Within r2SCAN+rVV10, Cu₃In₃O₈ (#14) is found to have a shear modulus of 56 GPa and a Young's modulus of 149 GPa. Na₆Be₈O₁₁ (#2) was studied in DFT-r2SCAN, where its shear modulus equals 38.8 GPa, its Young's modulus equals 99.1 GPa, its Poisson ratio equals 0.28, its density equals 2.50 g/cm³, its hydrostatic bulk modulus equals 68.5 GPa and its universal anisotropy index equals 3.1.